DFT results

- LiBi3S5 (C2/m): r2SCAN meta-GGA energy above hull (E<sub>hull</sub>) 0.0 meV per atom, E<sub>coh</sub> 3.20 eV per atom, volumetric mass density 6.00 g/cm3, formation enthalpy with spin-orbit coupling -0.512 eV per atom
- Sr<sub>2</sub>RhPuO<sub>6</sub> (P2<sub>1</sub>/c, #14): r2SCAN+U energy above hull (E<sub>hull</sub>) 10 meV per atom, volumetric mass density 7.54 g/cm3
- CuSeO3 (P21/m): r2SCAN+U+rVV10 energy above hull (E<sub>hull</sub>) 40 meV per atom, volumetric mass density 4.62 g/cm3
- BaV<sub>2</sub>(P<sub>2</sub>O<sub>7</sub>)<sub>2</sub> (C2/c, #15): r2SCAN+U energy above hull (E<sub>hull</sub>) 6 meV per atom, volumetric mass density 3.68 g/cm3
- Na<sub>14</sub>Al<sub>4</sub>O<sub>13</sub> (P2<sub>1</sub>/c, #14): r2SCAN meta-GGA energy above hull (E<sub>hull</sub>) 0.0 meV per atom, E<sub>coh</sub> 4.30 eV per atom, volumetric mass density 2.56 g/cm3
- C8H8N2O4 (P-1): r2SCAN+rVV10 energy above hull (E<sub>hull</sub>) 344 meV per atom, E<sub>coh</sub> 4.88 eV per atom, volumetric mass density 1.64 g/cm3
- Fe<sub>5</sub>O<sub>3</sub>F<sub>7</sub> (C2, #5): r2SCAN+U energy above hull (E<sub>hull</sub>) 35 meV per atom, volumetric mass density 4.44 g/cm3
- LiSr<sub>3</sub>BiO<sub>6</sub> (C2/c, #15): r2SCAN meta-GGA energy above hull (E<sub>hull</sub>) 0.0 meV per atom, E<sub>coh</sub> 4.74 eV per atom, volumetric mass density 5.84 g/cm3, formation enthalpy with spin-orbit coupling -2.312 eV per atom
- Rb<sub>2</sub>RuI<sub>2</sub>Cl<sub>4</sub> (C2/m, #12): r2SCAN+rVV10 energy above hull (E<sub>hull</sub>) 25 meV per atom, E<sub>coh</sub> 3.14 eV per atom, volumetric mass density 3.98 g/cm3, formation enthalpy with spin-orbit coupling -1.306 eV per atom
- AcMoO<sub>3</sub> (Imma, #74): r2SCAN+U energy above hull (E<sub>hull</sub>) 9 meV per atom, volumetric mass density 8.79 g/cm3, formation enthalpy with spin-orbit coupling -2.930 eV per atom
- Li<sub>3</sub>CaVN<sub>3</sub> (R-3, #148): r2SCAN meta-GGA energy above hull (E<sub>hull</sub>) 21 meV per atom, E<sub>coh</sub> 4.27 eV per atom, volumetric mass density 2.83 g/cm3
- KLu<sub>3</sub>F<sub>10</sub> (P6<sub>3</sub>mc, #186): r2SCAN meta-GGA energy above hull (E<sub>hull</sub>) 0.0 meV per atom, E<sub>coh</sub> 5.85 eV per atom, volumetric mass density 6.86 g/cm3
- Ra<sub>2</sub>MoO<sub>3</sub>F<sub>4</sub> (Cc, #9): r2SCAN meta-GGA energy above hull (E<sub>hull</sub>) 0.0 meV per atom, E<sub>coh</sub> 5.38 eV per atom, volumetric mass density 6.67 g/cm3, formation enthalpy with spin-orbit coupling -3.314 eV per atom
- TlLa(SO<sub>4</sub>)<sub>2</sub> (R-3m, #166): r2SCAN meta-GGA energy above hull (E<sub>hull</sub>) 6 meV per atom, E<sub>coh</sub> 4.96 eV per atom, volumetric mass density 5.14 g/cm3, formation enthalpy with spin-orbit coupling -2.060 eV per atom
- BiPoI (P3m1, #156): r2SCAN+rVV10 energy above hull (E<sub>hull</sub>) 0.0 meV per atom, E<sub>coh</sub> 2.51 eV per atom, volumetric mass density 7.69 g/cm3, formation enthalpy with spin-orbit coupling -0.286 eV per atom
- Tl3Mg2VF9 (P-3m1): r2SCAN+U energy above hull (E<sub>hull</sub>) 7 meV per atom, volumetric mass density 7.02 g/cm3, formation enthalpy with spin-orbit coupling -2.888 eV per atom
- CaCoN (P4<sub>2</sub>/mmc, #131): r2SCAN meta-GGA energy above hull (E<sub>hull</sub>) 0.0 meV per atom, E<sub>coh</sub> 4.58 eV per atom, volumetric mass density 4.20 g/cm3
- TlBiMnF6 (P-31c): r2SCAN+U energy above hull (E<sub>hull</sub>) 94 meV per atom, volumetric mass density 5.55 g/cm3, formation enthalpy with spin-orbit coupling -2.420 eV per atom
- Ag3BO3 (R-3c): r2SCAN meta-GGA energy above hull (E<sub>hull</sub>) 0.0 meV per atom, E<sub>coh</sub> 4.36 eV per atom, volumetric mass density 6.66 g/cm3
- Yb2HfH8 (Imm2): r2SCAN meta-GGA energy above hull (E<sub>hull</sub>) 0.0 meV per atom, E<sub>coh</sub> 3.24 eV per atom, volumetric mass density 9.11 g/cm3, formation enthalpy with spin-orbit coupling -0.593 eV per atom
- Y<sub>3</sub>InO<sub>6</sub> (Cmc2<sub>1</sub>, #36): r2SCAN meta-GGA energy above hull (E<sub>hull</sub>) 57 meV per atom, E<sub>coh</sub> 6.49 eV per atom, volumetric mass density 5.76 g/cm3
- C<sub>18</sub>H<sub>9</sub>Cl<sub>2</sub>F<sub>3</sub>N<sub>4</sub>O (P2<sub>1</sub>, #4): r2SCAN+rVV10 energy above hull (E<sub>hull</sub>) 335 meV per atom, E<sub>coh</sub> 5.24 eV per atom, volumetric mass density 1.68 g/cm3
- Cs<sub>2</sub>KBr<sub>3</sub> (P-3m1, #164): r2SCAN+rVV10 energy above hull (E<sub>hull</sub>) 37 meV per atom, E<sub>coh</sub> 3.15 eV per atom, volumetric mass density 3.53 g/cm3
- Zn<sub>2</sub>Pt<sub>3</sub>O<sub>8</sub> (C2/m, #12): r2SCAN meta-GGA energy above hull (E<sub>hull</sub>) 40 meV per atom, E<sub>coh</sub> 4.20 eV per atom, volumetric mass density 9.32 g/cm3, formation enthalpy with spin-orbit coupling -0.932 eV per atom